- Tb2NpN4 [Pbam, orthorhombic]: DFT-r2SCAN shortest Np–N distance 2.02 Å, shortest Tb–N distance 2.34 Å
- BaSrAuSb [F-43m, cubic]: M06-2X calculated E_g (direct) 3.154 eV
- SrRuIr2Ga4 [R-3m], Ba substituting for Sr, 1 in 4: HISS density of states N(E) averaged over approximately E_F ± 0.4 eV 0.266 states/eV per atom
- CaB2O4 [I4/m, tetragonal]: PBEsol+D3(BJ) hole eff. mass (directional harmonic avg.) 1.849 m_e
- CaAuPdGe2 [I-4m2, tetragonal]: SG4 cell volume per atom 19.2 A^3/atom
- Ba(O2)3 [C2/c, monoclinic]: DFT-r2SCAN C44 20.7 GPa, C55 9.8 GPa, C66 11.5 GPa, C15 8.1 GPa, C25 -3.6 GPa, C35 2.3 GPa
- Au3In [P6_3/mmc, hexagonal]: DFT-r2SCAN volume-normalized absorption cross section of a small nanosphere in water (400–700 nm) 22 μm²/μm³, volume-normalized absorption cross section of a small nanosphere in water (700–1350 nm) 2.1 μm²/μm³
- Co2SiO4 [Imma]: r²SCAN+U shifted to the HSE06 gap direct absorption onset at α = 1 μm⁻¹ 4.11 eV, calculated optical absorption onset relative to E_g 0.27 eV, direct absorption onset at α = 10 μm⁻¹ 5.45 eV, optical absorption coefficient for vertical transitions at a wavelength of 589 nm 0.00 per μm, ideal solar cell efficiency for a 0.5 μm thick absorber with direct absorption only 0.0 %
- BeZnSnGeAs4 [I-4, tetragonal], (114) slab: DFT-r2SCAN (remark: may be polar) surface energy per unit area 0.88 J/m^2
- Sc5Rh2Al4 [Pbam, orthorhombic]: DFT-r2SCAN Im ε_inter at ħω = 3 eV 13, Im ε_inter at ħω = 5 eV 9.4
- CdZn2O3 [Cc, monoclinic], hole carriers: HSE06 with spin–orbit coupling thermopower S with 1e+18 carriers/cm³ at 600 K 758 μV K⁻¹, thermopower S with 1e+19 carriers/cm³ at 600 K 559 μV K⁻¹, thermopower S with 1e+20 carriers/cm³ at 600 K 362 μV K⁻¹, thermopower S with 1e+21 carriers/cm³ at 600 K 175 μV K⁻¹
- V2MoTe5Se [Cm, monoclinic]: r²SCAN+rVV10 C44 12.7 GPa, C55 13.6 GPa, C66 33.3 GPa, C15 -2.9 GPa, C25 3.1 GPa, C35 -0.3 GPa
- ScOCl [Pmmn, orthorhombic]: r²SCAN+rVV10 avg. Bader vol. (Sc) 8.9 Å³, avg. Bader vol. (O) 14.2 Å³, avg. Bader vol. (Cl) 32.0 Å³
- CdGaSbSe [R3m, rhombohedral], V_Cd center, at the chemical potential limit most favorable to the defect: r²SCAN+rVV10 with HSE06 band edges (remark: further charges may be stable) formation energy E_f of the defect with charge -1 for a Fermi level at the top of the valence band 1.76 eV, formation energy E_f of the defect with charge -2 for a Fermi level at the top of the valence band 2.15 eV
- LaAuTe2 [P-421m]: r²SCAN+rVV10 m_h (∥ ab) 0.51 m_e, hole effective mass along c 0.34 m_e
- In2AlSb3 [Cm, monoclinic]: HSE12s calculated VBM–CBM gap 0.00 eV